DFT results

formula	space group	case	theory	remark	energy of the lowest plasmon for the best-conducting or the mean polarisation [eV]
Lu2Hg9Ge4F24	P-1	wavelength: 633, thickness: 10	r2SCAN+D4, for the best-conducting or the mean polarisation	-	4.29
Nb5Rh	Cmmm	wavelength: 633, thickness: 10	PBEsol, for the best-conducting or the mean polarisation	-	11.41
Pd2PtHgIn2	Pmc21	-	r2SCAN, for the best-conducting or the mean polarisation	above a zero of ε1 at 3.60 eV that is too damped to count	10.76
Ba3 Ga1 O1	Pm-3m	-	r2SCAN+rVV10, for the best-conducting or the mean polarisation	above a zero of ε1 at 1.19 eV that is too damped to count	6.24
Hf3TaN2	Cmcm	-	r2SCAN, for the best-conducting or the mean polarisation	above a zero of ε1 at 1.72 eV that is too damped to count	18.84
Al1 N8 Ti7	Fm-3m	-	r2SCAN, for the best-conducting or the mean polarisation	-	2.61
ThAu2Si2	I4/mmm	-	r2SCAN, for the best-conducting or the mean polarisation	above a zero of ε1 at 1.02 eV that is too damped to count	13.86
Dy2PS	R-3m	-	r2SCAN, for the best-conducting or the mean polarisation	-	1.87
Ag1 Al2 Y1	R-3m	-	r2SCAN, for the best-conducting or the mean polarisation	above a zero of ε1 at 1.39 eV that is too damped to count	13.50
Ca7Bi3O2	Cmmm	-	r2SCAN, for the best-conducting or the mean polarisation	above a zero of ε1 at 1.22 eV that is too damped to count	9.01